Simulation summary

Within PET-MAD-S 1.6+D3(BJ) (machine-learned potential), GaSb is found to have a cell volume of 227.3 Å³, a number of formula units Z of 4 and a volume per atom of 28.42 Å³.
InGaS2 (R3m) was studied in PBE+D3(BJ), where its unit cell volume (hexagonal axes) equals 284.0 Å³ and its number of atoms in the cell equals 12.
Within HSEsol, Y2MnFeO6 (P21/c) is found to have a unit cell volume of 218.4 Å³ and a number of formula units Z of 2.
Within r²SCAN+U, TiV<sub>2</sub>O<sub>6</sub> (P4<sub>2</sub>/m, tetragonal) is found to have a cell volume of 364.0 Å³ and a number of formula units Z of 4.
alpha-PbO2-type ZnF<sub>2</sub> was studied in PBEsol, where its unit cell volume equals 136.7 Å³ and its number of atoms in the cell equals 12.
BaCo2Ga5 (Immm) was studied in r²SCAN, where its unit cell volume equals 298.2 Å³ and its number of formula units Z equals 2.
Within PBEsol, ZrAgF6 (Fm-3m) is found to have a unit cell volume of 588.7 Å³ and a number of formula units Z of 4.
Within r²SCAN+U, MnAl2Cl8 (C2/m) is found to have a unit-cell volume of 623.7 Å³, a number of atoms in the cell of 22 and a volume per atom of 28.35 Å³.
Within r²SCAN+SOC, BaZnGaSi<sub>2</sub> (I-4m2, tetragonal) is found to have a unit cell volume (Z = 2) of 210.0 Å³ and a volume per atom of 21.00 Å³.
AuInCl<sub>4</sub> (C2/c, monoclinic) was studied in r²SCAN, where its unit cell volume equals 699.4 Å³ and its number of atoms in the cell equals 24.
W<sub>2</sub>V<sub>3</sub>C<sub>5</sub> (P-6m2, hexagonal) was studied in LDA, where its volume of the unit cell equals 94.61 Å³ and its number of atoms in the cell equals 10.
Within LDA, cubic BAs is found to have a conventional cell volume of 106.4 Å³ and a number of atoms in the cell of 8.
Within r²SCAN, CuHgF<sub>4</sub> (I4/mcm, tetragonal) is found to have a unit-cell volume of 308.9 Å³, a number of formula units Z of 4 and a volume per atom of 12.87 Å³.
Sr<sub>2</sub>Y<sub>2</sub>O<sub>5</sub> (P4/mmm, tetragonal) was studied in PBEsol, where its unit cell volume equals 149.0 Å³ and its number of atoms in the cell equals 9.
Pd<sub>4</sub>CuSn (C2/m, monoclinic) was studied in r²SCAN, where its volume of the conventional unit cell equals 182.4 Å³ and its number of atoms in the cell equals 12.
YZrPd2Sb2 (P-3m1) was studied in MACE-MPA-0 (machine-learned potential), where its unit cell volume equals 128.9 Å³, its number of atoms in the cell equals 6 and its volume per atom equals 21.48 Å³.